{"compound": "tetragonal TbMnSi", "space_group": "P4/nmm", "system": "(1 0 3)-oriented surface, top layer Si, then Tb, Mn and Si", "method": "r2SCAN", "workfunction [eV]": 3.49}
{"compound": "tetragonal Be4MnSe5", "space_group": "I-4", "method": "r2SCAN", "Be–Se nearest-neighbor distance [angstrom]": 2.24, "Mn–Se nearest-neighbor distance [angstrom]": 2.50}
{"compound": "Y2Zn3Si", "space_group": "Pmc21", "method": "r2SCAN", "C11 [GPa]": 170, "C12 [GPa]": 49.7, "C13 [GPa]": 54.2, "C22 [GPa]": 167, "C23 [GPa]": 51.8, "C33 [GPa]": 110}
{"compound": "SrCaAu4Sn2", "space_group": "R-3m", "method": "r2SCAN", "remark": "metallic, and in good metals electrons carry most of the heat", "ratio of bulk modulus to shear modulus": 3.78, "longitudinal sound velocity [km s⁻¹]": 2.53, "speed of sound (transverse waves) [km s⁻¹]": 1.12, "average elastic wave velocity vm [km s⁻¹]": 1.26, "Debye temperature (ΘD) [K]": 132, "amorphous limit of the lattice thermal conductivity [W/mK]": 0.33}